Computed values

We ran PET-OMat-S (machine-learned potential) on Cd$_{3}$S$_{2}$Se (#160) and found that its cell volume V (hexagonal axes) is 492.7 Å³, its number of atoms in the cell is 18 and its volume per atom is 27.37 Å³. We ran PET-MAD-S 1.6+D3(BJ) (machine-learned potential) on Sr$_{2}$Ra$_{4}$Se$_{3}$S$_{3}$ (#5) and found that its cell volume V is 823.3 Å³ and its number of formula units Z is 2. When scandium niobate (#119) is calculated with r²SCAN, the cell volume V is 158.5 Å³ and the number of formula units Z is 2. We ran GGA-PBE on double perovskite MoNdBa$_{2}$O$_{6}$ (#87) and found that its cell volume V is 316.8 Å³ and its number of atoms in the cell is 20.